Simulation summary

Calculations on galena (PbS) (space group #225) (temperature: 300) with PET-MAD, anharmonic (SCPH), on a structure that the potential relaxed and DFT didn't yield a degree of anharmonicity σ at 300 K from SCPH with a machine-learning interatomic potential, neglecting zero-point vibrations of 0.38.